Simulation summary

Within r2SCAN meta-GGA, Ni5Zn2GeB2 in P4/mbm, tetragonal is found to have a formation energy per atom of -0.22 eV per atom.

Ba3CeTe7 in Imm2, orthorhombic was studied in r2SCAN+rVV10, where its formation energy per atom equals -1.53 eV per atom.

Within HSE06 hybrid DFT, MgTiZnGa in Pmmm, orthorhombic (remark: doubtful: it includes the strain energy of another functional's geometry) is found to have a formation energy per atom of -0.26 eV per atom.

Within r2SCAN+rVV10, Tm2GeTe4 in P2/c, monoclinic is found to have a formation energy per atom of -1.13 eV per atom.

V4Pd5Pt4 in I4/m, tetragonal was studied in r2SCAN meta-GGA, where its formation energy per atom equals -0.40 eV per atom.

Hf2Pt9In in P4/mmm, tetragonal was studied in r2SCAN meta-GGA, where its formation energy per atom equals -0.94 eV per atom.

Within r2SCAN meta-GGA, CaLaIn2 in I4/mmm, tetragonal is found to have a formation energy per atom of -0.64 eV per atom.

ScMg2In in Amm2, orthorhombic was studied in r2SCAN meta-GGA, where its formation energy per atom equals -0.25 eV per atom.

ordered Zr0.5Ti0.5SeTe in P3m1, trigonal was studied in DFT-LDA, where its formation energy per atom equals -1.02 eV per atom.

Na3CuO2 in P4_2/mnm, tetragonal was studied in r2SCAN meta-GGA, where its formation energy per atom equals -1.24 eV per atom.

Within r2SCAN+rVV10, C9H8N4O2S in P-1, triclinic is found to have a formation energy per atom of -0.03 eV per atom.

SrAuZn3 in I4mm, tetragonal was studied in r2SCAN meta-GGA, where its formation energy per atom equals -0.41 eV per atom.

Within r2SCAN meta-GGA, AlGe in P6_3/mmc, hexagonal is found to have a formation energy per atom of 0.24 eV per atom.

Within vdW-DF-cx, AgCo2AlTe4 in I-42m, tetragonal (remark: not the ground state; doubtful: it includes the strain energy of another functional's geometry) is found to have a formation energy per atom of 0.06 eV per atom.

LiAgMgBr4 in Imma was studied in r2SCAN+rVV10, where its formation energy per atom equals -1.32 eV per atom.

ScLiO2 in P6_3/mmc, hexagonal was studied in MACE-MPA-0 (machine-learned potential), where its formation energy per atom equals -2.98 eV per atom.

Within PET-OMat-S (machine-learned potential), CdY2Ag in P4/mmm is found to have a formation energy per atom of -0.36 eV per atom.

RbCdInF6 in Imma, orthorhombic was studied in r2SCAN meta-GGA, where its formation energy per atom equals -2.73 eV per atom.

AgTl2AlF6 in Fm-3m, cubic was studied in LAK, where its formation energy per atom equals -2.79 eV per atom.

Sc8ZrN6 in R-3, rhombohedral was studied in r2SCAN meta-GGA, where its formation energy per atom equals -1.73 eV per atom.

Within r2SCAN meta-GGA, Cu2PtGa in Pmmn, orthorhombic is found to have a formation energy per atom of -0.33 eV per atom.

Cu2Ag2Sn in R-3m, rhombohedral was studied in r2SCAN+rVV10, where its formation energy per atom equals 0.09 eV per atom.

KSi2P3 in C2/c, monoclinic was studied in revTPSS, where its formation energy per atom equals -0.39 eV per atom.

Within r2SCAN meta-GGA, Ta3Ga2C2 in P-3m1 is found to have a formation energy per atom of -0.53 eV per atom.